DFT results

At the rev-vdW-DF2 level, triclinic WNbS3Se (space group P1) shows a cell volume V (6 atoms) of 114.6 Å³.
According to DFT-r2SCAN, Ti4Si3Ge (space group P2/m) has a cell volume V (8 atoms) of 119.0 Å³.
According to DFT-r2SCAN, LiRuO3 (space group R-3c) has a cell volume V (hexagonal axes, Z = 6) of 287.9 Å³.
At the DFT-r2SCAN level, SrPb3S4 (space group Cmmm) shows a cell volume V of 431.4 Å³ and a number of atoms in the cell of 16.
According to DFT (LDA), cubic KCsTe (space group F-43m) has a cell volume V (12 atoms) of 577.5 Å³ and a volume per atom of 48.13 Å³.
According to DFT-r2SCAN, Ca2Pd5Cu5 (space group Pmmm) has a cell volume V (12 atoms) of 194.3 Å³.
According to r²SCAN+SOC, hexagonal NiSrO3 (space group P63/mmc) has a cell volume V (Z = 2) of 118.6 Å³.
According to DFT-PBEsol, Ti4Ir2Co (space group R-3m) has a cell volume V (hexagonal axes) of 324.0 Å³ and a number of atoms in the cell of 21.
At the DFT-r2SCAN level, orthorhombic Be2OsScB2 (space group Cmmm) shows a cell volume V of 249.1 Å³ and a number of atoms in the cell of 24.
According to MACE-MPA-0 (machine-learned potential), tetragonal CoRh4 (space group I4/m) has a cell volume V of 136.9 Å³ and a number of atoms in the cell of 10.
According to DFT-r2SCAN, monoclinic AlGaZn2 (space group C2/m) has a cell volume V of 123.8 Å³ and a number of atoms in the cell of 8.
According to MACE-MPA-0 (machine-learned potential), hexagonal Mg2Ge (space group P-62m) has a cell volume V of 180.0 Å³ and a number of atoms in the cell of 9.
According to DFT-PBEsol, monoclinic AlGa4N2P3 (space group Cm) has a cell volume V of 329.0 Å³ and a number of formula units Z of 2.
According to DFT-HSE06, monoclinic Rb3SrNb4P8O32 (space group C2/m) has a cell volume V of 1531 Å³ and a number of formula units Z of 2.
At the DFT-PBEsol level, tetragonal ZnHg2Te3 (space group I-4m2) shows a cell volume V (Z = 2) of 387.2 Å³.
According to r²SCAN+D3(BJ), monoclinic C7H4NiO2S7 (space group C2/c) has a cell volume V of 1252 Å³, a number of atoms in the cell of 84 and a volume per atom of 14.90 Å³.
At the r²SCAN+rVV10 level, trigonal YSiTe3 (space group P-31m) shows a cell volume V of 332.2 Å³ and a number of formula units Z of 2.
At the DFT (LDA) level, Janus SnSSe shows a cell volume V (3 atoms) of 68.99 Å³.
According to DFT-r2SCAN, tetragonal Zr2As (space group I4/mmm) has a cell volume V of 236.6 Å³ and a number of formula units Z of 4.
At the PET-OMat-S (machine-learned potential) level, orthorhombic Au2Pd2Ti3Zr5 (space group Imm2) shows a cell volume V of 464.1 Å³ and a number of formula units Z of 2.
At the PET-OMat-S (machine-learned potential) level, hexagonal Fe3W2Sb (space group P63/mmc) shows a cell volume V (Z = 2) of 165.8 Å³.
At the DFT-r2SCAN level, rhombohedral Cu3CaSi3GeO12 (space group R-3) shows a cell volume V (hexagonal axes) of 516.5 Å³, a number of atoms in the cell of 60 and a volume per atom of 8.607 Å³.
According to DFT-r2SCAN, monoclinic AlLiNa2H6 (space group P21/c) has a cell volume V (Z = 2) of 194.4 Å³.
At the r²SCANh level, cubic HfSi26C27 (space group F-43m) shows a cell volume V of 2262 Å³, a number of atoms in the cell of 216 and a volume per atom of 10.47 Å³.